ScHfAg [Cmcm] by r²SCAN → unscreened Drude plasma energy 3.24 eV, lowest of the three principal unscreened plasma energies 2.31 eV, lowest volume plasmon energy Ep 12.27 eV, total solar absorptance of an opaque surface 42 %, VLT (10 nm film) 26 %, spectral width of the hyperbolic regime 0.00 eV
Sr₂LaTaO₆ [C2/m] by WC → conduction-band effective mass 0.76 m₀